DFT results

Formula & Space group & Case & Method & Softest optical mode frequency at q = 0 (negative if unstable) [1/cm] \\
\hline
LaPtIn3 & I4mm, No. 107 & under biaxial strain of -2% in the (001) plane & r2SCAN meta-GGA & 38.69 \\